Simulation summary

compound, space group, functional, reflectance dip wavelength [nm], reflectance at the local minimum of the reflection spectrum [%]
tetragonal Ba2Au4Ge3Bi, No. 115, r2SCAN meta-GGA, 610, 44